Calculated properties

| Compound | Space group | Case | Theory | Result |
|---|---|---|---|---|
| monoclinic Sr7Ru4O19 | C2/m, #12 | - | r²SCAN | elastic constant (C46) 1.1 GPa |
| Y4PtGa3 | Imm2 | - | r²SCAN | volume 23 Å³ per atom |
| Ti4AlN4 | I4/m | - | PET-OMat-S (machine-learned potential) | lowest optical phonon at the zone centre (negative if imaginary) 212.7 cm⁻¹ |
| tetragonal HfAuAl2 | P4/mmm, #123 | - | r²SCAN | electrons per atom (filled shells, Hf 5d) 3.5; band centre from the Fermi level (filled shells, Hf 5d) -2.56 eV; electrons per atom (filled shells, Au 5d) 9.5; band centre from the Fermi level (filled shells, Au 5d) -5.62 eV; electrons per atom (filled shells, Al 3p) 2.2; band centre from the Fermi level (filled shells, Al 3p) -3.84 eV |
| ZrNiPdAl5 | I4mm | - | r²SCAN | bulk modulus 130 GPa |
| tetragonal Ni2As | P4/nmm, #129 | - | r²SCAN | calculated band gap 0.0 eV |
| hexagonal Sc2Fe3Rh | P6_3/mmc, #194 | - | r²SCAN | states at the Fermi level 0.53 per eV per atom |
| V2C(110) covered by Mo(110) | - | - | r²SCAN+rVV10 | work of separation 4.65 J/m²; work of adhesion (at most twice the metal's surface energy) 4.65 J/m²; contact angle 67.6 degrees; spacing 1.82 Å |
| cubic Mg6ZrS8 | Fm-3m, #225 | electrons | r²SCAN + SOC | Seebeck coefficient at 600 K (doping 1e+18 per cm³) -734 μV/K; Seebeck coefficient at 600 K (doping 1e+19 per cm³) -536 μV/K; Seebeck coefficient at 600 K (doping 1e+20 per cm³) -338 μV/K; Seebeck coefficient at 600 K (doping 1e+21 per cm³) -145 μV/K |
| tetragonal Ti2PdCu | P4/mmm, #123 | - | HSE06 | elastic constant C13 136.2 GPa; elastic constant C33 191.1 GPa; elastic constant C44 51.47 GPa; Poisson's ratio (Hill average) 0.368; longitudinal speed of sound in a polycrystal 5.433 km/s; transverse speed of sound in a polycrystal 2.486 km/s |
| orthorhombic Mg3Hg12NiSe16 | Fmm2, #42 | - | r²SCAN+rVV10 | largest atomic moment 1.36 μB; magnetisation 0.00 T; lead of parallel spins over the best other order -9 meV per magnetic atom |
| CaAgBi | P63mc | at 4 GPa | LDA+SOC | volume 23 Å³ per atom |
| rhombohedral Y2SiI2 | R-3m, #166 | - | r²SCAN + SOC | r2SCAN gap with the coupling 0.19 eV |
| orthorhombic MgCd2S3 | Cmc2_1, #36 | (110) facet, top layer MgCdS2, then Cd2S2, from the bulk band edges | r²SCAN | surface ionization energy 6.5 eV |
| zircon-type ZrSiO4 | - | P_{Si}-N_{O} associate | r²SCAN | lowest energy found relative to the nearest pair (charge 0, 3.32 Å apart) 0.72 eV; lowest energy found relative to the nearest pair (charge 0, 3.56 Å apart) 0.76 eV; lowest energy found relative to the nearest pair (charge 0, 4.01 Å apart) 0.65 eV; lowest energy found relative to the nearest pair (charge 0, 4.36 Å apart) 0.75 eV |
| rhombohedral Rb4Y3USe8 | R-3m, #166 | - | r²SCAN+rVV10 | sizes of spin moments (with spin-orbit coupling, U) 2.54 μB; net spin moment (with spin-orbit coupling) 2.88 μB per formula unit |